Calculated properties

## triclinic AlGa₂InS₄Se₂ (P1, #1)
WC results
remark: doubtful: it includes the strain energy of another functional's geometry
InGaS₂Se–AlGaS₂Se mixing energy (Cm endmembers as reference): -2.215 meV/atom